DFT results

With r²SCAN+rVV10, we obtain for orthorhombic Ce2RbS4 [Pnma, no. 62] a convex hull distance ΔE_hull of 14 meV/atom, a cohesive energy of 5.22 eV/atom, a DOS(E_F) of 1.52 per eV per atom, a band value of the electronic specific heat coefficient of 25.13 mJ/(mol K²) and a density ρ of 4.23 g/cc.
With r²SCAN+rVV10, we obtain for monoclinic As3La8Se4 [C2/m, no. 12] a convex hull distance ΔE_hull of 48 meV/atom, a cohesive energy of 5.53 eV/atom, a DOS(E_F) of 0.45 per eV per atom, a band value of the electronic specific heat coefficient of 16.1 mJ/(mol K²) and a density ρ of 6.06 g/cc.
Calculations on hexagonal Ba2NiPtSb2 [P-6m2, no. 187] with PBEsol+DMFT yield a Sommerfeld coefficient γ of 39.420 mJ/(mol K²).
With PBEsol+DMFT, we obtain for ZrNiGe2 [P4/nmm] a Sommerfeld coefficient γ of 6.012 mJ/(mol K²).
Calculations on tetragonal CHfOZr [P4/mmm, no. 123] with PET-OMAD-S (machine-learned potential) yield a lowest q = 0 optical phonon frequency ν_opt (minus sign if imaginary) of 159.0 1/cm, a direction-averaged CLTE at 300 K of 7.754 ×10⁻⁶ K⁻¹, a CTE perpendicular to c at 300 K of 9.827 ×10⁻⁶ K⁻¹, a c-axis coefficient of thermal expansion (CTE) at 300 K of 3.608 ×10⁻⁶ K⁻¹, a mode-averaged Grüneisen parameter at T = 300 K of 1.786 and a C_p at 300 K of 82.44 J/(mol K).
With r²SCAN+rVV10, harmonic, at constant volume, we obtain for orthorhombic CaNi3Zn2 [Cmmm, no. 65] a C_V(298 K) from r2SCAN harmonic phonons of 140.4 J/(mol K).
Calculations on Ni6B2P [Immm] with r2SCAN meta-GGA yield a convex hull distance ΔE_hull of 72 meV/atom, a cohesive energy of 5.16 eV/atom, a DOS(E_F) of 0.47 per eV per atom, a band value of the electronic specific heat coefficient of 10.08 mJ/(mol K²) and a density ρ of 8.04 g/cc.
Calculations on tetragonal BaGaInMg2 [I4mm, no. 107] with r2SCAN meta-GGA yield a convex hull distance ΔE_hull of 3 meV/atom, a cohesive energy of 2.54 eV/atom, a DOS(E_F) of 0.42 per eV per atom, a band value of the electronic specific heat coefficient of 5.00 mJ/(mol K²) and a density ρ of 4.42 g/cc.